When KCu3Sb2 [C2/m] is calculated with r2SCAN meta-GGA, the total magnetic moment per formula unit is 0.00 μB.